First-principles data

With DD-RSH-CAM, we obtain for V_{Se} in La3YSe6 in P21/c (Wyck. 4e, frac. coords [0.26, 0.68, 0.08]) a trap level Et − Ev (+2/+1) of 1.99 eV, a trap depth Ec − Et (+2/+1) of 0.89 eV, a trap level Et − Ev (+1/0) of 2.36 eV, a trap depth Ec − Et (+1/0) of 0.52 eV, a trap level Et − Ev (0/−1) of 2.64 eV and a trap depth Ec − Et (0/−1) of 0.23 eV.

With AM05, we obtain for Ag6Si in P4/mmm a mean atomic volume of 17.3 A^3/atom.